Simulation summary

With r2SCAN with HSE06 band edges, we obtain for a H$_{i}$ center in gallium vanadate [No. 12] (at the allowed chemical potentials that minimize its formation energy) a ΔH$_{f}$ (E$_{F}$ = E$_{VBM}$ + E$_{g}$/2) of -0.28 eV.
Calculations on Zr21S8 [I4/m] with r²SCAN yield an elastic tensor component C$_{11}$ of 203 GPa, an elastic tensor component C$_{12}$ of 84.2 GPa, an elastic tensor component C$_{13}$ of 93.7 GPa, an elastic tensor component C$_{33}$ of 183 GPa, an elastic tensor component C$_{44}$ of 61.3 GPa and an elastic tensor component C$_{66}$ of 60.1 GPa.
With r²SCAN, we obtain for NbMgLaCaO$_{6}$ [No. 8] a bulk modulus B$_{0}$ of 151 GPa.
With SevenNet-0 (machine-learned potential), we obtain for Zn4OS3 [P-43m] a formation energy of -0.89 eV/atom.